Calculations on Ga2Cd3 (space group P-3m1, No. 164) with DFT-HSE06 yield a lowest optical phonon frequency at Γ (imaginary shown as negative) of 51.15 cm^-1. With r2SCAN + spin-orbit coupling, we obtain for electrons as charge carriers in Al3Sr3Ge2SbO14 (space group P321, No. 150) a maximum PF/τ at 300 K of 2.7 ×10¹⁰ W/(m K² s), a maximum PF/τ at 600 K of 7.5 ×10¹⁰ W/(m K² s) and a maximum PF/τ at 900 K of 13 ×10¹⁰ W/(m K² s). Calculations on MoTa2SeS5 (space group Cm, No. 8) with r2SCAN+rVV10 yield a calculated band gap with SOC of 0.00 eV. Calculations on YTi2Al20 (space group Fd-3m) with DFT-r2SCAN yield a K0 of 95 GPa. With DFT-r2SCAN, we obtain for Sn3ZnPt12 (space group P4/mmm, No. 123) an electric field gradient Vzz at Zn of -0.08 ×10²¹ V/m², an EFG asymmetry parameter η at the Zn site of 0.00, a modulus of the zinc nuclear quadrupole coupling e²Qq/h of 0.245 MHz and a frequency of the uppermost Zn NQR line of 0.074 MHz. Calculations on MgCdZn2S4 (space group Amm2) with DFT-PBEsol yield a lowest optical phonon frequency at Γ (imaginary shown as negative) of 53.98 cm^-1, a relative permittivity εr (electronic contribution, averaged over directions) of 5.629 and a static refractive index n(0) averaged over directions of 2.373. Calculations on MnNi4Pt4 (space group I4/mmm) with DFT-r2SCAN yield a lightness (L*) of 83, an a* value of 2, a CIE 1976 b* coordinate of 2 and a C* of 2. With HSE06+D3(BJ), we obtain for HfSe3 (space group P2_1/m, No. 11) (-1% equibiaxial strain in (001)) (remark: doubtful: the result may have an error that comes from the set-up or the analysis) a calculated Eg (direct) of 0.860 eV and an average of the two in-plane principal stresses (tension taken as positive) of -1.513 GPa. With DFT-r2SCAN, we obtain for BiPt2Pd (space group Imma, No. 74) a calculated bandgap of 0.00 eV. With PBEsol+DMFT, we obtain for Co2Au2In3Sb3 (space group P3m1, No. 156) a max. long-lived d moment (PM state) of 0.205 μB, a maximum instantaneous local moment of a d shell of 1.381 μB and a quasi-particle mass in units of the bare band mass of 1.239. Calculations on BiCrTiO6 (space group P42nm) (at 600 K) with r2SCAN+U yield a frequency at which the normalised accumulated lattice thermal conductivity reaches 50% of 63 cm^-1 and a frequency at which the normalised accumulated lattice thermal conductivity reaches 90% of 232 cm^-1. Calculations on AlYSi2 (space group P-3m1, No. 164) with DFT-r2SCAN yield a lowest optical phonon frequency at Γ (imaginary shown as negative) of 97.52 cm^-1. With DFT-r2SCAN, we obtain for the (30-31) surface of Co3Si (space group P63/mmc) a surface energy of 1.99 J/m². Calculations on electrons as charge carriers in Ca4O3F2 (space group C2/m, No. 12) with HSE06 + spin-orbit coupling yield a Seebeck coefficient at 300 K and a carrier concentration of 1e+18 cm⁻³ of -416 μV/K, a Seebeck coefficient at 300 K and a carrier concentration of 1e+19 cm⁻³ of -224 μV/K and a Seebeck coefficient at 300 K and a carrier concentration of 1e+20 cm⁻³ of -75 μV/K. With DFT-r2SCAN, we obtain for Ba2IrAu3Sn4 (space group P-4m2) a R(450 nm) of 45 %, a R(550 nm) of 52 %, a R(633 nm) of 60 % and a R(650 nm) of 62 %. Calculations on Ir16Y7LiO48 (space group P31m, No. 157) with DFT-HSE06 yield a calculated bandgap of 0.76 eV.